Computed values

| formula | symmetry | theory | result |
|---|---|---|---|
| C<sub>2</sub>TaTi | R-3m, No. 166 | PBEsol | unit-cell volume (hexagonal axes, Z = 3) 125.6 Å³ |
| As<sub>2</sub>Ba<sub>2</sub>Ca | Cmc2<sub>1</sub>, No. 36 | MACE-MPA-0 (machine-learned potential) | cell volume 734.7 Å³; number of formula units Z 4 |
| TiV3NiZn | I4/mmm | HSEsol | conventional cell volume (Z = 4) 310.8 Å³; volume per atom 12.95 Å³ |
| CaGe2 | P-3m1 | PET-OMAD-S (machine-learned potential) | unit cell volume 67.41 Å³; number of atoms in the cell 3 |
| Cu<sub>2</sub>La<sub>2</sub>Ni | C2/m, No. 12 | r²SCAN | unit-cell volume (Z = 4) 438.0 Å³ |
| CuIrRhW | I-4m2, No. 119 | PET-OMat-S (machine-learned potential) | volume of the unit cell 112.7 Å³; number of formula units Z 2 |
| Ni4Ti3Al | Im-3m | LAK | unit cell volume 217.0 Å³; number of atoms in the cell 16; volume per atom 13.56 Å³ |
| CN<sub>3</sub>Nb<sub>3</sub>Ti | P4mm, No. 99 | PBEsol | cell volume V (8 atoms) 82.96 Å³ |
| ferroelectric LiNbO<sub>3</sub> | - | PBE | volume of the unit cell (hexagonal axes) 326.1 Å³; number of formula units Z 6 |
| Ca<sub>2</sub>O<sub>6</sub>PtRu | C2/m, No. 12 | r²SCAN | cell volume V 227.3 Å³; number of atoms in the cell 20 |
| Pt<sub>2</sub>Ta<sub>5</sub>V | P-4m2, No. 115 | MACE-MPA-0 (machine-learned potential) | conventional cell volume (Z = 1) 134.1 Å³ |
| CaCd<sub>2</sub>SSe<sub>2</sub> | Imm2, No. 44 | TPSS | volume of the conventional unit cell (Z = 2) 364.3 Å³ |
| AsMgPSn | I2<sub>1</sub>2<sub>1</sub>2<sub>1</sub>, No. 24 | r²SCAN | unit cell volume (16 atoms) 420.5 Å³ |
| SeSi<sub>4</sub>Te<sub>3</sub> | P2/c, No. 13 | r²SCAN+rVV10 | conventional cell volume 380.8 Å³; number of atoms in the cell 16 |
| Cd<sub>2</sub>O<sub>8</sub>Pd<sub>2</sub>Pt | C2/m, No. 12 | PBEsol | volume of the conventional unit cell 324.4 Å³; number of formula units Z 2 |
| AsBiCa<sub>2</sub>Cd | Cmc2<sub>1</sub>, No. 36 | PBEsol | unit-cell volume (Z = 4) 551.1 Å³ |